First-principles data

Formula, Space group, Method, R at λ = 450 nm [%], R at λ = 550 nm [%], R at λ = 633 nm [%], R at λ = 650 nm [%]
Heusler Ru2MnGa, Fm-3m, DFT (r2SCAN), 59, 57, 58, 59